At the DFT-r2SCAN level, Hg4STe3 (space group P-43m, #215) shows a unit cell volume of 264.8 Å³, a number of formula units Z of 1 and a volume per atom of 33.10 Å³.
According to DFT (LDA), NiAs-type CoAs has a unit cell volume (Z = 2) of 51.49 Å³.
At the DFT (LDA) level, Cd3Ga2SiO8 (space group Cm) shows a unit cell volume of 319.8 Å³ and a number of formula units Z of 2.
At the DFT-r2SCAN level, IrY6Ge2 (space group P-62m, #189) shows a unit cell volume (Z = 1) of 228.8 Å³.
According to DFT-PBE, SnPbCs2I6 (space group P4/mmm, #123) has a unit cell volume (Z = 1) of 513.9 Å³.
According to DFT-PBEsol, CaFe2O4-type In2SrO4 has a unit cell volume of 369.3 Å³ and a number of atoms in the cell of 28.
At the DFT-r2SCAN level, Ta3Os3BeSi2 (space group P-62m) shows a unit cell volume (9 atoms) of 125.7 Å³.
At the r2SCAN+rVV10 level, Ta2HfVN4 (space group P4mm) shows a unit cell volume (Z = 1) of 83.48 Å³.